DFT results

cubic GaY3C (No. 221) by DFT (r2SCAN) -> cell volume (5 atoms) 114.4 Å³
B2 RbF by DFT-PBE -> cell volume (2 atoms) 41.21 Å³
monoclinic InBiSb2Se6 (No. 8) by DFT (LDA) -> cell volume 514.8 Å³, number of atoms in the cell 20, volume per atom 25.74 Å³
trigonal VNb2Ba3O9 (No. 164) by r2SCAN+U -> cell volume (15 atoms) 204.9 Å³
monoclinic InScO3 (No. 12) by MACE-MPA-0 (machine-learned potential) -> cell volume 260.8 Å³, number of atoms in the cell 20, volume per atom 13.04 Å³
monoclinic Zr2Cu4Se3S3 (No. 8) by AM05 -> cell volume 474.0 Å³, number of formula units Z 2
cubic Al16Rh7Hf6 (No. 225) by DFT (r2SCAN) -> cell volume 1824 Å³, number of atoms in the cell 116
orthorhombic Ru4Ca2Ge2AsP (No. 38) by DFT (LDA) -> cell volume 337.0 Å³, number of formula units Z 2, volume per atom 16.85 Å³
trigonal NaKO (No. 156) by SevenNet-0+D3(BJ) (machine-learned potential) (remark: doubtful: it relaxed to a cell whose proportions differ from the given one's by over 8%) -> cell volume (Z = 1) 54.03 Å³
orthorhombic Mo2W3Ta3 (No. 35) by EAM (force field) -> cell volume (16 atoms) 264.0 Å³
GaSb by PET-OMat-S (machine-learned potential) -> cell volume (Z = 4) 240.1 Å³
AlSb by PBEsol+D3(BJ) -> cell volume 226.2 Å³, number of formula units Z 4
orthorhombic PbBiK (No. 74) by DFT (r2SCAN) -> cell volume 431.1 Å³, number of formula units Z 4
orthorhombic RuSbAs (No. 31) by r2SCAN+rVV10 -> cell volume 113.8 Å³, number of formula units Z 2
corundum-type Ti2O3 (No. 167) by BEEF-vdW -> cell volume (hexagonal axes, 30 atoms) 318.3 Å³
orthorhombic ReNb (No. 65) by DFT-PBEsol -> cell volume 63.76 Å³, number of formula units Z 2, volume per atom 15.94 Å³
Zr3BN5 (Pnma) by DFT (r2SCAN) -> cell volume (36 atoms) 420.5 Å³
monoclinic C12H24S4 (No. 4) by r2SCAN+rVV10 -> cell volume (Z = 2) 739.2 Å³
monoclinic Ni2GeSi (No. 4) by DFT-PBE -> cell volume 99.56 Å³, number of atoms in the cell 8
cubic GaIr7 (No. 225) by DFT (r2SCAN) -> cell volume (Z = 4) 453.7 Å³, volume per atom 14.18 Å³
cubic Co4Nb4SiGe3 (No. 215) by revTPSS -> cell volume 177.2 Å³, number of atoms in the cell 12
alpha-VIr (Cmmm) by rVV10 -> cell volume (Z = 4) 113.1 Å³
rhombohedral SnIn6Cs (No. 166) by DFT (r2SCAN) -> cell volume (hexagonal axes, Z = 6) 1634 Å³
rhombohedral Y2CS (No. 166) by SevenNet-l3i5 (machine-learned potential) -> cell volume (hexagonal axes) 227.1 Å³, number of formula units Z 3
monoclinic Zn2Ag2O5 (No. 14) by DFT (r2SCAN) -> cell volume (36 atoms) 439.9 Å³, volume per atom 12.22 Å³
tetragonal Au2NiSi (No. 119) by DFT (r2SCAN) -> cell volume (Z = 2) 117.1 Å³, volume per atom 14.64 Å³
Cr3Si-type HgTi3 by rVV10 -> cell volume (Z = 2) 142.3 Å³
cubic Co7W (No. 225) by EAM (force field) -> cell volume (Z = 4) 379.8 Å³, volume per atom 11.87 Å³
orthorhombic CaS3 (No. 41) by BEEF-vdW -> cell volume (16 atoms) 371.9 Å³
tetragonal VBiMg2N4 (No. 119) by DFT-PBE -> cell volume 188.4 Å³, number of atoms in the cell 16
orthorhombic Al5Sb3O3 (No. 25) by hybrid DFT (HSE06) -> cell volume 248.2 Å³, number of atoms in the cell 11
tetragonal InZrN2 (No. 129) by PET-MAD-S 1.6 (machine-learned potential) -> cell volume 99.72 Å³, number of formula units Z 2